Calculated properties

Task: estimate the r2SCAN+rVV10 result for CsMnAmSe3 (space group Cmcm).
Answer: conduction-band effective mass along c 2.6 m0 and electron mass parallel to the a-axis 25 m0

Task: estimate the r2SCAN+rVV10 result for Ga$_{2}$Te$_{2}$S (space group #9).
Answer: electron effective mass along [010] 0.21 m0, electron mass parallel to the a-axis 0.25 m0 and conduction-band effective mass normal to the (001) plane 1.4 m0

Task: estimate the r²SCAN result for NaEuCu$_{2}$F$_{8}$ (space group #97).
Answer: in-plane electron effective mass m*$_{ab}$ 33 m0

Task: estimate the r²SCAN result for MgTi$_{2}$O$_{2}$(PO$_{4}$)$_{2}$ (space group #43).
Answer: electron mass parallel to the a-axis 5.0 m0 and conduction-band effective mass along c 6.3 m0

Task: estimate the r2SCAN+rVV10 result for Tl$_{2}$CuPSe$_{4}$ (space group #82).
Answer: in-plane electron effective mass m*$_{ab}$ 0.48 m0 and conduction-band effective mass along c 0.46 m0

Q: What does r2SCAN+U+rVV10 give for TlNiInCl$_{6}$ (space group #149)?
A: The in-plane electron effective mass m*$_{ab}$ is 13 m0 and the conduction-band effective mass along c is 9.5 m0.

Task: estimate the r²SCAN result for CaCd$_{2}$F$_{6}$ (space group #136).
Answer: in-plane electron effective mass m*$_{ab}$ 0.55 m0 and conduction-band effective mass along c 0.52 m0

Task: estimate the r2SCAN+U result for Sr$_{2}$YbMoO$_{6}$ (space group #14).
Answer: effective electron mass at 8° to the a* axis 9.0 m0, electron effective mass along [010] 12 m0 and electron effective mass at 8° from the c axis 12 m0